First-principles data

r2SCAN gives Cs2KRhF6 (space group Fm-3m, No. 225) an rms atomic displacement of cesium per Cartesian direction at 0 K of 0.047 Å, an rms atomic displacement of potassium per Cartesian direction at 0 K of 0.054 Å, an rms atomic displacement of rhodium per Cartesian direction at 0 K of 0.036 Å and an rms atomic displacement of fluorine per Cartesian direction at 0 K of 0.072 Å. r2SCAN predicts that BaPdO3 (space group P63cm) has an rms atomic displacement of barium per Cartesian direction at 0 K of 0.039 Å, an rms atomic displacement of palladium per Cartesian direction at 0 K of 0.032 Å and an rms atomic displacement of oxygen per Cartesian direction at 0 K of 0.057 Å. r²SCAN+rVV10 gives Cs2Hg3Se4 (space group Ibam, No. 72) an rms atomic displacement of cesium per Cartesian direction at 0 K of 0.052 Å, an rms atomic displacement of mercury per Cartesian direction at 0 K of 0.046 Å and an rms atomic displacement of selenium per Cartesian direction at 0 K of 0.051 Å. r²SCAN+U predicts that La2CoInO6 (space group P21/c, No. 14) has an rms atomic displacement of lanthanum per Cartesian direction at 0 K of 0.033 Å, an rms atomic displacement of cobalt per Cartesian direction at 0 K of 0.033 Å, an rms atomic displacement of indium per Cartesian direction at 0 K of 0.031 Å and an rms atomic displacement of oxygen per Cartesian direction at 0 K of 0.057 Å. r2SCAN gives B6As (space group R-3m) an rms atomic displacement of boron per Cartesian direction at 0 K of 0.050 Å and an rms atomic displacement of arsenic per Cartesian direction at 0 K of 0.032 Å. r2SCAN gives LiUNbO6 (space group P21/c, No. 14) an rms atomic displacement of lithium per Cartesian direction at 0 K of 0.096 Å, an rms atomic displacement of uranium per Cartesian direction at 0 K of 0.027 Å, an rms atomic displacement of niobium per Cartesian direction at 0 K of 0.033 Å and an rms atomic displacement of oxygen per Cartesian direction at 0 K of 0.061 Å. r2SCAN gives SrPd(PO4)2 (space group C2/c) an rms atomic displacement of strontium per Cartesian direction at 0 K of 0.043 Å, an rms atomic displacement of palladium per Cartesian direction at 0 K of 0.030 Å, an rms atomic displacement of phosphorus per Cartesian direction at 0 K of 0.040 Å and an rms atomic displacement of oxygen per Cartesian direction at 0 K of 0.057 Å. r2SCAN predicts that Cs3B6H12Se4Br (space group P63mc, No. 186) has an rms atomic displacement of cesium per Cartesian direction at 0 K of 0.054 Å, an rms atomic displacement of boron per Cartesian direction at 0 K of 0.073 Å, an rms atomic displacement of hydrogen per Cartesian direction at 0 K of 0.148 Å, an rms atomic displacement of selenium per Cartesian direction at 0 K of 0.051 Å and an rms atomic displacement of bromine per Cartesian direction at 0 K of 0.059 Å. r²SCAN+rVV10 predicts that Sc2VTe4 (space group Cm, No. 8) has an rms atomic displacement of scandium per Cartesian direction at 0 K of 0.048 Å, an rms atomic displacement of vanadium per Cartesian direction at 0 K of 0.048 Å and an rms atomic displacement of tellurium per Cartesian direction at 0 K of 0.038 Å. r²SCAN+U predicts that CeB4O6(OH)2Cl (space group Cc, No. 9) has an rms atomic displacement of cerium per Cartesian direction at 0 K of 0.034 Å, an rms atomic displacement of hydrogen per Cartesian direction at 0 K of 0.145 Å, an rms atomic displacement of boron per Cartesian direction at 0 K of 0.052 Å, an rms atomic displacement of oxygen per Cartesian direction at 0 K of 0.056 Å and an rms atomic displacement of chlorine per Cartesian direction at 0 K of 0.057 Å. r2SCAN gives VSbO4 (space group P21/c, No. 14) an rms atomic displacement of vanadium per Cartesian direction at 0 K of 0.036 Å, an rms atomic displacement of antimony per Cartesian direction at 0 K of 0.027 Å and an rms atomic displacement of oxygen per Cartesian direction at 0 K of 0.052 Å. r²SCAN+rVV10 predicts that antifluorite Na2Se has an rms atomic displacement of sodium per Cartesian direction at 0 K of 0.071 Å and an rms atomic displacement of selenium per Cartesian direction at 0 K of 0.047 Å. r2SCAN gives PrHo3S6 (space group P21/m, No. 11) an rms atomic displacement of praseodymium per Cartesian direction at 0 K of 0.035 Å, an rms atomic displacement of holmium per Cartesian direction at 0 K of 0.034 Å and an rms atomic displacement of sulfur per Cartesian direction at 0 K of 0.050 Å. r²SCAN+U predicts that Y2MnCrO6 (space group P21/c) has an rms atomic displacement of yttrium per Cartesian direction at 0 K of 0.035 Å, an rms atomic displacement of manganese per Cartesian direction at 0 K of 0.036 Å, an rms atomic displacement of chromium per Cartesian direction at 0 K of 0.035 Å and an rms atomic displacement of oxygen per Cartesian direction at 0 K of 0.054 Å. r²SCAN+rVV10 predicts that vacancy-ordered double perovskite Cs2SnCl6 has an rms atomic displacement of cesium per Cartesian direction at 0 K of 0.050 Å, an rms atomic displacement of tin per Cartesian direction at 0 K of 0.042 Å and an rms atomic displacement of chlorine per Cartesian direction at 0 K of 0.063 Å. r2SCAN gives Ca5Si2N6 (space group C2/m, No. 12) an rms atomic displacement of calcium per Cartesian direction at 0 K of 0.050 Å, an rms atomic displacement of silicon per Cartesian direction at 0 K of 0.042 Å and an rms atomic displacement of nitrogen per Cartesian direction at 0 K of 0.057 Å. r²SCAN+U gives MnTe6O13 (space group R-3, No. 148) an rms atomic displacement of manganese per Cartesian direction at 0 K of 0.044 Å, an rms atomic displacement of tellurium per Cartesian direction at 0 K of 0.036 Å and an rms atomic displacement of oxygen per Cartesian direction at 0 K of 0.063 Å. r2SCAN predicts that TaCo2B4 (space group Immm, No. 71) has an rms atomic displacement of tantalum per Cartesian direction at 0 K of 0.024 Å, an rms atomic displacement of cobalt per Cartesian direction at 0 K of 0.036 Å and an rms atomic displacement of boron per Cartesian direction at 0 K of 0.053 Å. r²SCAN+rVV10 gives Ba3Se4I2 (space group C2/c) an rms atomic displacement of barium per Cartesian direction at 0 K of 0.043 Å, an rms atomic displacement of selenium per Cartesian direction at 0 K of 0.048 Å and an rms atomic displacement of iodine per Cartesian direction at 0 K of 0.050 Å. r2SCAN gives TiRuIrGa (space group F-43m) an rms atomic displacement of titanium per Cartesian direction at 0 K of 0.038 Å, an rms atomic displacement of ruthenium per Cartesian direction at 0 K of 0.031 Å, an rms atomic displacement of iridium per Cartesian direction at 0 K of 0.026 Å and an rms atomic displacement of gallium per Cartesian direction at 0 K of 0.037 Å. r2SCAN predicts that CaSc2TiO6 (space group R3, No. 146) has an rms atomic displacement of calcium per Cartesian direction at 0 K of 0.047 Å, an rms atomic displacement of scandium per Cartesian direction at 0 K of 0.041 Å, an rms atomic displacement of titanium per Cartesian direction at 0 K of 0.039 Å and an rms atomic displacement of oxygen per Cartesian direction at 0 K of 0.055 Å. r2SCAN predicts that V4SiSe8 (space group F-43m) has an rms atomic displacement of vanadium per Cartesian direction at 0 K of 0.044 Å, an rms atomic displacement of silicon per Cartesian direction at 0 K of 0.047 Å and an rms atomic displacement of selenium per Cartesian direction at 0 K of 0.041 Å.